| compound | symmetry | system | expt. | method | remark | E_surf [J/m2] |
|---|---|---|---|---|---|---|
| bcc Fe | #229 | (110) surface plane | Fe (bcc, Im-3m): mean surface energy 2.1 J/m² | r2SCAN+rVV10 | - | 2.8 |
| Rb2Sn3O7 | Pnma | (100) surface | - | r²SCAN | - | 0.8 |
| Sn2Sc6O | #225 | (111) surface plane, terminated by a half layer of O, with Sc3Sn beneath | - | r²SCAN | - | 1.0 |
| PbClBr | #62 | (110) surface plane, slab thickness = 7.8 Å | - | PET-OMAD-S (machine-learned potential) | - | 0.2 |
| ScYGeO5 | #15 | (110) surface plane, O-terminated, with YGeO beneath | - | r²SCAN | - | 1.1 |
| Rb3AuSn4 | Pmmn | (100) surface, 10.6 Å film | - | r2SCAN+D3(BJ) | - | 0.4 |
| Tl2WO6Te | #198 | (210) surface plane | - | r²SCAN | - | 0.3 |
| Pt3Ni | Pmmm | (110) surface, 4.4 Å film | - | PBEsol+SOC | doubtful: it includes the strain energy of another functional's geometry | 1.9 |
| Sn2Cu5Te7 | #5 | (111) surface plane | - | r²SCAN | - | 0.4 |
| Pd3Co | #166 | (11-20) surface plane, slab thickness = 5.4 Å | - | r²SCAN | doubtful: it includes the strain energy of another functional's geometry | 1.8 |
| CH3O3PSn | #14 | (010) surface plane, H-terminated, with H and C beneath | - | r2SCAN+rVV10 | - | 0.1 |
| OsPr3Si | #69 | (010) surface plane | - | r²SCAN | perhaps lowered by a distortion | 0.7 |
| Al3Co6Fe2Zr | #71 | (100) surface plane | - | r²SCAN | - | 2.3 |
| Cd2HgTe2S | #36 | (110) surface plane | - | r2SCAN+rVV10 | - | 0.3 |
| PtMnF6 | #148 | (0001) surface plane, terminated by a half layer of Mn, with 3 F beneath | - | r2SCAN+U | - | 0.8 |
| W2CuLa6O13Cl5 | #2 | (010) surface plane | - | r2SCAN+rVV10 | - | 0.8 |
| TaKN2 | #122 | (100) surface plane | - | r²SCAN | - | 1.8 |
| Zn2Cd2Te3Se | #5 | (210) surface plane | - | r²SCAN | - | 0.3 |
| VTi2O4 | #43 | (100) surface plane | - | r2SCAN+U+rVV10 | - | 1.9 |
| SnNi4Zr | #216 | (110) surface plane | - | r²SCAN | - | 1.8 |
| Al3Pd4Ti | #166 | (11-20) surface plane, slab thickness = 4.3 Å | - | r²SCAN | - | 1.5 |
| MnBe2Si | R3m | (11-23) surface | - | GGA-PBEsol | - | 1.9 |
| ScCo2CP | Cmcm | (112) surface, ending in Co over P | - | r²SCAN | - | 1.6 |
| tetragonal Fe3B | #82 | (112) surface plane | - | r²SCAN | - | 2.6 |
| In3Bi2S7 | #36 | (100) surface plane | - | r2SCAN+rVV10 | - | 0.2 |
| AlCo6Fe5 | #71 | (123) surface plane | - | r²SCAN | - | 2.7 |
| Li2CuSb | P4/nmm | (101) surface | - | r²SCAN | - | 0.5 |
| Ga3Mn5 | #65 | (110) surface plane | - | r²SCAN | - | 1.4 |
| Mo2Ta3 | #166 | (0001) surface plane | - | r²SCAN | - | 2.9 |
| Bi8TiF6 | P1 | (011) surface | - | r²SCAN | perhaps lowered by a distortion | 0.1 |
| Cd3HgS4 | #215 | (110) surface plane | - | r2SCAN+rVV10 | - | 0.5 |
| Ga5CuO8 | #216 | (100) surface plane | - | r²SCAN | - | 0.8 |